Within SevenNet-0 (machine-learned potential), CoPt2RuSi4 (Pm, #6) is found to have a unit cell volume of 111.7 Å³, a number of formula units Z of 1 and a volume per atom of 13.97 Å³.

La2Ni8SiGe (Immm, #71) was studied in r2SCAN meta-GGA, where its unit cell volume (24 atoms) equals 344.1 Å³ and its volume per atom equals 14.34 Å³.

LaPtGaN (P4/nmm, #129) was studied in PET-OMAD-S (machine-learned potential), where its conventional cell volume (8 atoms) equals 139.4 Å³ and its volume per atom equals 17.42 Å³.

Within OFR2, B2 TmCd is found to have a volume of the conventional unit cell (2 atoms) of 48.16 Å³ and a volume per atom of 24.08 Å³.

Within DFT (PBE), fluorite-type magnesium fluoride is found to have a unit cell volume of 123.8 Å³ and a number of formula units Z of 4.

KPN2 (Fd-3m) was studied in SCAN, where its cell volume V equals 404.2 Å³, its number of atoms in the cell equals 32 and its volume per atom equals 12.63 Å³.

Within vdW-DF-cx, pentaniobium trisilicide (I4/mcm, #140) is found to have a unit-cell volume (32 atoms) of 509.8 Å³ and a volume per atom of 15.93 Å³.

Ti2GeO6 (C2) was studied in rigid-ion Morse (force field) (remark: doubtful), where its conventional cell volume equals 332.5 Å³ and its number of atoms in the cell equals 18.

Within r2SCAN meta-GGA, SnGa4O7 (Pc, #7) is found to have a volume of the unit cell (Z = 2) of 339.3 Å³.

bismuth tungstate (Aea2, #41) was studied in DFT (PBEsol), where its unit cell volume (36 atoms) equals 495.4 Å³.

ZrTi (Pmc21) was studied in r2SCAN meta-GGA, where its unit cell volume equals 244.6 Å³ and its number of atoms in the cell equals 12.

CoNi2CuAl4 (Pmmm, #47) was studied in SOGGA, where its volume of the conventional unit cell (8 atoms) equals 94.65 Å³.

zinc-blende indium phosphide was studied in DFT (PBEsol), where its cell volume V (Z = 4) equals 203.1 Å³ and its volume per atom equals 25.39 Å³.

Within r²SCAN+rVV10, Sn2Sb2Se5 (P-3m1, #164) is found to have a unit cell volume (9 atoms) of 243.2 Å³.

KZnAs (F-43m, #216) was studied in DFT (PBEsol), where its unit-cell volume equals 302.1 Å³ and its number of atoms in the cell equals 12.

Within r2SCAN meta-GGA, Ti2Zn2NiCuAl2 (P-4m2, #115) is found to have a unit cell volume of 109.9 Å³, a number of atoms in the cell of 8 and a volume per atom of 13.74 Å³.

Within r2SCAN meta-GGA, CdZnS2 (P-4m2, #115) is found to have a cell volume (4 atoms) of 89.38 Å³.

K2CuMnF6 (P4/mmm) was studied in r²SCAN+U, where its volume of the unit cell (Z = 2) equals 274.4 Å³.

RbK2As7 (P-1, #2) was studied in r²SCAN+rVV10, where its unit cell volume (Z = 2) equals 645.0 Å³ and its volume per atom equals 32.25 Å³.

Lu2HgF8 (Cmcm, #63) was studied in HSE06 hybrid DFT, where its unit-cell volume (Z = 4) equals 734.4 Å³.

La2MgIr2 (P4/mbm, #127) was studied in r2SCAN meta-GGA, where its volume of the conventional unit cell equals 236.1 Å³, its number of formula units Z equals 2 and its volume per atom equals 23.61 Å³.

ScHfRh2 (Fm-3m, #225) was studied in DFT (PBEsol), where its unit cell volume equals 264.9 Å³ and its number of formula units Z equals 4.

Within DFT (PBEsol), CuZn3Sn2 (Pmm2, #25) is found to have a unit-cell volume of 111.8 Å³, a number of atoms in the cell of 6 and a volume per atom of 18.64 Å³.

BaMgO2 (P4/mmm) was studied in DFT (PBEsol), where its conventional cell volume (4 atoms) equals 65.53 Å³.